Computed values

r2SCAN gives the Hf-Au-Al compound Hf2AuAl2 [P4/mbm, No. 127] a CIELAB lightness of 76, a CIELAB a* (+ red, − green) of 0.00, a yellowness (b*) of 0.00 and a CIELAB chroma of 0.00.

r2SCAN gives the Zr-Ir-Zn-Sn compound ZrIr4Zn2Sn [P4/mmm, No. 123] a CIELAB lightness of 76, a CIELAB a* (+ red, − green) of 2, a yellowness (b*) of -1 and a CIELAB chroma of 2.

r2SCAN predicts that the Ca-Sc-In compound CaScIn2 [P4/mmm, No. 123] has a CIELAB lightness of 81, a CIELAB a* (+ red, − green) of -3, a yellowness (b*) of 2 and a CIELAB chroma of 3.

r2SCAN predicts that Nb5B2As [I4/mcm, No. 140] has a CIELAB lightness of 77, a CIELAB a* (+ red, − green) of 0.00, a yellowness (b*) of 3 and a CIELAB chroma of 3.

r2SCAN predicts that the Sr-Mg-Pd compound Sr2Mg3Pd2 [C2/m, No. 12] has a CIELAB lightness of 84, a CIELAB a* (+ red, − green) of 1, a yellowness (b*) of 12 and a CIELAB chroma of 12.

r2SCAN predicts that the Ca-Sc-In compound CaSc5In6 [Immm, No. 71] has a CIELAB lightness of 78, a CIELAB a* (+ red, − green) of 0.00, a yellowness (b*) of -1 and a CIELAB chroma of 1.

r2SCAN predicts that the Sr-Mg-Ir-Ga compound Sr2MgIr4Ga3 [P-4m2, No. 115] has a CIELAB lightness of 79, a CIELAB a* (+ red, − green) of -1, a yellowness (b*) of 2 and a CIELAB chroma of 2.

r2SCAN predicts that lanthanum magnesium nickel arsenide (La2MgNi3As4) [P-4m2, No. 115] has a CIELAB lightness of 74, a CIELAB a* (+ red, − green) of -2, a yellowness (b*) of 2 and a CIELAB chroma of 3.

r²SCAN+rVV10 gives silver mercury gallium selenide (AgHg2GaSe4) [I-42m, No. 121] a CIELAB lightness of 64, a CIELAB a* (+ red, − green) of -4, a yellowness (b*) of 8 and a CIELAB chroma of 9.

r2SCAN gives the Y-Cu-Zn compound Y2CuZn7 [P-4m2, No. 115] a CIELAB lightness of 82, a CIELAB a* (+ red, − green) of 7, a yellowness (b*) of 24 and a CIELAB chroma of 25.

r2SCAN predicts that Ca2Mg4Zn [R-3m] has a CIELAB lightness of 89, a CIELAB a* (+ red, − green) of 2, a yellowness (b*) of -1 and a CIELAB chroma of 3.

r2SCAN gives niobium vanadium silicide (NbV2Si6) [C222, No. 21] a CIELAB lightness of 76, a CIELAB a* (+ red, − green) of 0.00, a yellowness (b*) of 3 and a CIELAB chroma of 3.

r2SCAN gives the La-Zn-Al compound LaZn2Al3 [C2/m, No. 12] a CIELAB lightness of 84, a CIELAB a* (+ red, − green) of 0.00, a yellowness (b*) of 0.00 and a CIELAB chroma of 1.

r2SCAN predicts that lithium platinum arsenide (Li3Pt2As) [I41/amd, No. 141] has a CIELAB lightness of 78, a CIELAB a* (+ red, − green) of -1, a yellowness (b*) of -1 and a CIELAB chroma of 2.

r2SCAN gives the Y-Rh-Cu-Ga compound YRh4CuGa2 [P4/mmm, No. 123] a CIELAB lightness of 78, a CIELAB a* (+ red, − green) of -4, a yellowness (b*) of 4 and a CIELAB chroma of 6.

r2SCAN gives Hf6C4P [Cmcm, No. 63] a CIELAB lightness of 71, a CIELAB a* (+ red, − green) of 2, a yellowness (b*) of -2 and a CIELAB chroma of 2.

r2SCAN gives the Sc-Ru-In compound Sc8Ru2In [Imm2, No. 44] a CIELAB lightness of 77, a CIELAB a* (+ red, − green) of 0.00, a yellowness (b*) of 1 and a CIELAB chroma of 1.

r2SCAN gives scandium hafnium arsenide (Sc3HfAs4) [Cmmm, No. 65] a CIELAB lightness of 69, a CIELAB a* (+ red, − green) of -2, a yellowness (b*) of -2 and a CIELAB chroma of 3.

r2SCAN predicts that the Ir-Cu-Ga compound Ir2CuGa [Fm-3m, No. 225] has a CIELAB lightness of 74, a CIELAB a* (+ red, − green) of 0.00, a yellowness (b*) of -1 and a CIELAB chroma of 1.

r2SCAN predicts that the Cr-Al compound Cr5Al8 [R3m, No. 160] has a CIELAB lightness of 79, a CIELAB a* (+ red, − green) of -1, a yellowness (b*) of 1 and a CIELAB chroma of 1.

r2SCAN predicts that the Rh-Ir-Zn compound Rh3Ir2Zn [P4/mmm, No. 123] has a CIELAB lightness of 90, a CIELAB a* (+ red, − green) of -2, a yellowness (b*) of 3 and a CIELAB chroma of 4.

r2SCAN gives the Nb-W-Au compound Nb2WAu [Cmmm, No. 65] a CIELAB lightness of 82, a CIELAB a* (+ red, − green) of -1, a yellowness (b*) of 4 and a CIELAB chroma of 4.

r2SCAN gives Hf3CuN [Cmcm] a CIELAB lightness of 77, a CIELAB a* (+ red, − green) of -3, a yellowness (b*) of 9 and a CIELAB chroma of 9.

r2SCAN predicts that the La-Pd-Pt-Ga compound La2PdPt3Ga4 [P-4m2, No. 115] has a CIELAB lightness of 77, a CIELAB a* (+ red, − green) of 3, a yellowness (b*) of 7 and a CIELAB chroma of 8.